Calculated properties

BBaC7 in #187 / r²SCAN / unit cell volume: 117.3 Å³ / number of formula units Z: 1
S4Sc2Zn thiospinel / r²SCAN / unit cell volume: 1155 Å³ / number of atoms in the cell: 56